First-principles data

Crystal  Symmetry  Theory  Result
Ta4V6GaSi  P-3m1  DFT-PBEsol  unit cell volume 173.3 Å³; number of atoms in the cell 12
Sc6P2As3Sb  C2/m  DFT-PBEsol  volume of the conventional unit cell 479.2 Å³; number of formula units Z 2; volume per atom 19.97 Å³
Ag₂GeMgSe₄  No. 82  PET-MAD-S 1.6 (machine-learned potential)  unit cell volume 413.1 Å³; number of formula units Z 2
Ga₅Zn₃  No. 166  DFT-r2SCAN  cell volume (hexagonal axes, Z = 3) 401.3 Å³; volume per atom 16.72 Å³
Cd₃MgSe₅TeZn₂  No. 8  PET-OMAD-S (machine-learned potential)  unit-cell volume 642.6 Å³; number of formula units Z 2
Au₁₇Ba₂  No. 166  DFT-r2SCAN  conventional cell volume (hexagonal axes, Z = 3) 1163 Å³
h-BN  P63/mmc  r²SCAN+D4  unit cell volume 35.68 Å³; number of atoms in the cell 4
rock-salt BrNa  No. 225  PET-OMAD-S+D3(BJ) (machine-learned potential)  cell volume 196.1 Å³; number of atoms in the cell 8; volume per atom 24.52 Å³